With r2SCAN+rVV10 with HSE06 band edges, we obtain for a N substitutional on S in Sr$_{6}$SeS$_{5}$ (C2/m, #12) (lattice site 4h, frac. coords 0 0.17 0.5, in the growth limit where the defect forms most readily) a formation energy with Fermi level at valence band top (charge +2) of 0.23 eV, a formation energy with Fermi level at valence band top (charge +1) of 0.80 eV, a formation energy with Fermi level at valence band top (charge 0) of 1.41 eV and a formation energy with Fermi level at valence band top (charge -1) of 3.12 eV.
With r2SCAN+rVV10 with HSE06 band edges, we obtain for an O antisite on the F site in PtOF$_{2}$ (Pca2$_{1}$, #29) (Wyckoff position 4a at (0.16, 0.73, 0.17), chemical potentials set by the host's decomposition phases) (remark: further charges may be stable) a formation energy with Fermi level at valence band top (charge 0) of 0.71 eV and a formation energy with Fermi level at valence band top (charge -1) of 2.63 eV.
With r2SCAN with HSE06 band edges, we obtain for interstitial H in Sr$_{2}$V$_{2}$O$_{7}$ (C2/m, #12) (growth conditions giving the lowest defect formation energy) a formation energy with Fermi level at valence band top (charge +1) of -2.10 eV, a formation energy with Fermi level at valence band top (charge 0) of 1.32 eV and a formation energy with Fermi level at valence band top (charge -1) of 6.01 eV.
With r2SCAN with HSE06 band edges, we obtain for N on W's site in ScWN3 (R3c) (in equilibrium with the phases into which the crystal would decompose) a formation energy with Fermi level at valence band top (charge +3) of 0.33 eV, a formation energy with Fermi level at valence band top (charge 0) of 5.52 eV and a formation energy with Fermi level at valence band top (charge -1) of 6.30 eV.
With r2SCAN+rVV10 with HSE06 band edges, we obtain for a Dy substitutional on Sr in SrMg$_{2}$Bi$_{2}$ (P$\bar{3}$m1, #164) (growth conditions giving the lowest defect formation energy) a formation energy with Fermi level at valence band top (charge +1) of -0.38 eV and a formation energy with Fermi level at valence band top (charge 0) of 0.74 eV.
With r2SCAN+rVV10 with HSE06 band edges, we obtain for interstitial H in ordered Hg$_{0.125}$Cd$_{0.875}$Te (F$\bar{4}$3m, #216) (growth conditions giving the lowest defect formation energy) a formation energy with Fermi level at valence band top (charge +1) of 1.07 eV and a formation energy with Fermi level at valence band top (charge -1) of 3.25 eV.
Calculations on a Li substitutional on Sr in BaSr$_{2}$F$_{6}$ (I4/mmm, #139) (growth conditions giving the lowest defect formation energy) with r2SCAN with HSE06 band edges (remark: further charges may be stable) yield a formation energy with Fermi level at valence band top (charge 0) of 1.47 eV and a formation energy with Fermi level at valence band top (charge -1) of 4.22 eV.
Calculations on a La substitutional on Sr in Sr$_{2}$Al$_{2}$O$_{5}$ (Ima2, #46) (growth conditions giving the lowest defect formation energy) with r2SCAN with HSE06 band edges yield a formation energy with Fermi level at valence band top (charge +1) of -3.33 eV.
Calculations on a Si self-interstitial in forsterite (Mg$_{2}$SiO$_{4}$) (Pnma, #62) (growth conditions giving the lowest defect formation energy) with r2SCAN with HSE06 band edges (remark: further charges may be stable) yield a formation energy with Fermi level at valence band top (charge +4) of -8.49 eV, a formation energy with Fermi level at valence band top (charge +3) of -5.49 eV, a formation energy with Fermi level at valence band top (charge +2) of -2.40 eV, a formation energy with Fermi level at valence band top (charge +1) of 2.38 eV and a formation energy with Fermi level at valence band top (charge 0) of 7.38 eV.
With r2SCAN with HSE06 band edges, we obtain for S vacancy in Cu2AlBS4 (I-4) (in the growth that favours it most) a formation energy with Fermi level at valence band top (charge +2) of 1.17 eV, a formation energy with Fermi level at valence band top (charge +1) of 2.65 eV, a formation energy with Fermi level at valence band top (charge 0) of 2.61 eV, a formation energy with Fermi level at valence band top (charge -1) of 4.92 eV, a formation energy with Fermi level at valence band top (charge -2) of 7.69 eV and a formation energy with Fermi level at valence band top (charge -3) of 11.05 eV.
With r2SCAN with HSE06 band edges, we obtain for interstitial H in CdSiP2 (I-42d) (in the growth that favours it most) a formation energy with Fermi level at valence band top (charge +1) of 0.47 eV and a formation energy with Fermi level at valence band top (charge -1) of 3.39 eV.
Calculations on Hf vacancy in Ca2HfZrO6 (P21/c) (in the growth that favours it most) with r2SCAN with HSE06 band edges yield a formation energy with Fermi level at valence band top (charge -4) of 14.41 eV.
Calculations on a Zr substitutional on Sc in Sc$_{4}$In$_{2}$O$_{9}$ (P$\bar{3}$c1, #165) (4d (1/3, 2/3, z) with z = 0.02, growth limit where the defect's ΔH$_{f}$ is lowest) with r2SCAN with HSE06 band edges yield a formation energy with Fermi level at valence band top (charge +1) of -3.17 eV and a formation energy with Fermi level at valence band top (charge -1) of 6.77 eV.
Calculations on an As monovacancy in Ca$_{8}$AsP$_{3}$I$_{4}$ (R$\bar{3}$m, #166) (growth conditions giving the lowest defect formation energy) with r2SCAN+rVV10 with HSE06 band edges (remark: further charges may be stable) yield a formation energy with Fermi level at valence band top (charge +3) of -2.16 eV, a formation energy with Fermi level at valence band top (charge +2) of -2.26 eV and a formation energy with Fermi level at valence band top (charge +1) of -1.33 eV.
Calculations on a Cl substitutional on O in PbAs$_{2}$O$_{6}$ (P$\bar{3}$1m, #162) (growth conditions giving the lowest defect formation energy) with r2SCAN with HSE06 band edges (remark: further charges may be stable) yield a formation energy with Fermi level at valence band top (charge +1) of 0.47 eV, a formation energy with Fermi level at valence band top (charge 0) of 3.36 eV and a formation energy with Fermi level at valence band top (charge -1) of 5.81 eV.
With r2SCAN with HSE06 band edges, we obtain for an As antisite on the P site in chalcopyrite GaAs$_{0.5}$P$_{0.5}$ (growth conditions giving the lowest defect formation energy) a formation energy with Fermi level at valence band top (charge 0) of 0.06 eV.
Calculations on S vacancy in Cu2HgIn2S5 (Cm) (site 2a at 0.5 0 0.79, in the growth that favours it most) with r2SCAN with HSE06 band edges yield a formation energy with Fermi level at valence band top (charge +2) of 1.34 eV, a formation energy with Fermi level at valence band top (charge 0) of 1.13 eV and a formation energy with Fermi level at valence band top (charge -1) of 2.24 eV.
With r2SCAN+rVV10 with HSE06 band edges, we obtain for a F substitutional on Te in ordered CuInTe$_{1.5}$S$_{0.5}$ (C2, #5) (2a site (0, 0.76, 0), most favorable growth conditions for the defect) a formation energy with Fermi level at valence band top (charge +1) of 0.92 eV and a formation energy with Fermi level at valence band top (charge -1) of 2.30 eV.
With r2SCAN+rVV10 with HSE06 band edges, we obtain for Te on As's site in GeSi2As3 (C2/m) (site 4i at 0.04 0 0.33, in the growth that favours it most) (remark: further charges may be stable) a formation energy with Fermi level at valence band top (charge +1) of 0.01 eV and a formation energy with Fermi level at valence band top (charge -1) of 2.37 eV.
With r2SCAN+rVV10 with HSE06 band edges, we obtain for interstitial H in K$_{3}$Ag$_{3}$As$_{2}$ (R$\bar{3}$m, #166) (growth conditions giving the lowest defect formation energy) a formation energy with Fermi level at valence band top (charge +1) of 0.59 eV, a formation energy with Fermi level at valence band top (charge 0) of 1.93 eV and a formation energy with Fermi level at valence band top (charge -1) of 2.99 eV.
Calculations on I on Te's site in YAgTe2 (P-421m) (in the growth that favours it most) with r2SCAN+rVV10 with HSE06 band edges yield a formation energy with Fermi level at valence band top (charge +1) of 0.36 eV and a formation energy with Fermi level at valence band top (charge 0) of 1.79 eV.
Calculations on a Cl substitutional on O in burpalite (Na$_{2}$CaZrSi$_{2}$O$_{7}$F$_{2}$) (at (0.13, 0.52, 0.23), Wyckoff 4e, for the growth condition that minimizes the defect's E$_{f}$) with r2SCAN with HSE06 band edges (remark: further charges may be stable) yield a formation energy with Fermi level at valence band top (charge +1) of -2.07 eV.
With r2SCAN+rVV10 with HSE06 band edges, we obtain for a F substitutional on Se in In$_{2}$Se$_{3}$ (Cc, #9) (4a site (0.12, 0.42, 0.35), most favorable growth conditions for the defect) a formation energy with Fermi level at valence band top (charge +1) of -0.17 eV and a formation energy with Fermi level at valence band top (charge -1) of 2.48 eV.
Calculations on a Se antisite on the S site in CuBSeS (Cc, #9) (growth conditions giving the lowest defect formation energy) with r2SCAN with HSE06 band edges yield a formation energy with Fermi level at valence band top (charge 0) of 0.13 eV, a formation energy with Fermi level at valence band top (charge -1) of 3.16 eV and a formation energy with Fermi level at valence band top (charge -2) of 5.59 eV.
With r2SCAN with HSE06 band edges, we obtain for a Si substitutional on Ga in ordered Sc$_{0.25}$Ga$_{0.75}$N (Cm, #8) (2a site (0.5, 0, 0.49), most favorable growth conditions for the defect) (remark: further charges may be stable) a formation energy with Fermi level at valence band top (charge +1) of -2.54 eV and a formation energy with Fermi level at valence band top (charge 0) of 0.83 eV.
With r2SCAN with HSE06 band edges, we obtain for C on N's site in Ge3N4 (P31c) (site 2a at 0 0 0.3, in equilibrium with the phases into which the crystal would decompose) a formation energy with Fermi level at valence band top (charge +1) of 0.48 eV, a formation energy with Fermi level at valence band top (charge 0) of 2.17 eV and a formation energy with Fermi level at valence band top (charge -1) of 4.44 eV.
Calculations on interstitial H in CaNb$_{2}$O$_{4}$ (Pbcm, #57) (growth conditions giving the lowest defect formation energy) with r2SCAN with HSE06 band edges yield a formation energy with Fermi level at valence band top (charge +1) of 1.71 eV and a formation energy with Fermi level at valence band top (charge -1) of 3.05 eV.
Calculations on an Al substitutional on Ti in Rb$_{2}$Cu$_{2}$TiS$_{4}$ (P4$_{2}$/mcm, #132) (growth conditions giving the lowest defect formation energy) with r2SCAN with HSE06 band edges (remark: further charges may be stable) yield a formation energy with Fermi level at valence band top (charge 0) of 0.76 eV and a formation energy with Fermi level at valence band top (charge -1) of 1.66 eV.
Calculations on interstitial Y in YOF (Pnma) (in the growth that favours it most) with r2SCAN with HSE06 band edges yield a formation energy with Fermi level at valence band top (charge +3) of -8.20 eV, a formation energy with Fermi level at valence band top (charge +2) of -4.16 eV, a formation energy with Fermi level at valence band top (charge +1) of 0.29 eV, a formation energy with Fermi level at valence band top (charge 0) of 5.81 eV and a formation energy with Fermi level at valence band top (charge -1) of 11.74 eV.
With r2SCAN+rVV10 with HSE06 band edges, we obtain for Ga vacancy in CuGaTeSe (Cc) (in the growth that favours it most) (remark: further charges may be stable) a formation energy with Fermi level at valence band top (charge 0) of 2.37 eV, a formation energy with Fermi level at valence band top (charge -1) of 2.40 eV, a formation energy with Fermi level at valence band top (charge -2) of 2.68 eV and a formation energy with Fermi level at valence band top (charge -3) of 3.26 eV.
Calculations on a Se antisite on the Zn site in ordered Cd$_{0.2}$Zn$_{0.8}$Se (R3m, #160) (3a site (0, 0, 0.8), most favorable growth conditions for the defect) with r2SCAN with HSE06 band edges (remark: further charges may be stable) yield a formation energy with Fermi level at valence band top (charge +2) of 1.36 eV, a formation energy with Fermi level at valence band top (charge +1) of 1.29 eV, a formation energy with Fermi level at valence band top (charge 0) of 1.61 eV, a formation energy with Fermi level at valence band top (charge -1) of 3.19 eV and a formation energy with Fermi level at valence band top (charge -2) of 4.76 eV.
Calculations on a Se monovacancy in GeAsSe (C2/m, #12) (growth conditions giving the lowest defect formation energy) with r2SCAN+rVV10 with HSE06 band edges yield a formation energy with Fermi level at valence band top (charge 0) of 1.04 eV, a formation energy with Fermi level at valence band top (charge -1) of 2.02 eV and a formation energy with Fermi level at valence band top (charge -2) of 3.27 eV.